Simulation summary

AlB3GaN5 (No. 160), at a pressure of 20 GPa
functional: HSE06+BSE
E_b^exc of the direct-exciton ground state: 0.548 eV
optical gap (lowest bright exciton): 4.115 eV
refractive index at 589 nm including excitonic effects: 2.164

AgI2O8V (No. 56)
functional: HSE06
computed direct gap E_g^dir: 3.02 eV

wurtz-stannite Cu2FeSe4Si
functional: HSE06
remark: not the ground state
net spin moment: 0.5 Bohr magnetons per atom

CaCl2-type O2Pt, Cu_i
functional: r2SCAN
remark: may include the filling of a band
binding energy for single-Cu insertion: -2.88 eV